First-principles data

Calculations on BiGa2CrO6 (space group #15) with r2SCAN + SOC yield an orbital moment μ_L of Cr for b-axis magnetisation of -0.036 μB. Calculations on NiPd4 (space group #166) with r2SCAN + SOC yield an orbital magnetic moment of nickel with spins along c of 0.068 μB and a m_orb(Ni) for M ∥ a of 0.057 μB. Calculations on Ni6Pt5Cu (space group Immm) with r2SCAN + SOC yield a m_orb(Cu) for M ∥ a of -0.001 μB. Calculations on Hf2TiIn3 (space group #65) with r2SCAN + SOC yield an orbital moment μ_L of Ti for b-axis magnetisation of -0.050 μB. With r2SCAN + SOC, we obtain for Sc2CoNi (space group #123) an orbital magnetic moment of cobalt with spins along c of 0.039 μB, an orbital magnetic moment of nickel with spins along c of 0.012 μB, a m_orb(Co) for M ∥ a of 0.041 μB and a m_orb(Ni) for M ∥ a of 0.018 μB. Calculations on MoCrIr2 (space group #25) with r2SCAN + SOC yield an orbital magnetic moment of chromium with spins along c of 0.055 μB and an orbital moment μ_L of Cr for b-axis magnetisation of 0.034 μB. With r2SCAN + SOC, we obtain for Fe3Ni3Ir2 (space group #71) a m_orb(Ir) for M ∥ a of 0.021 μB.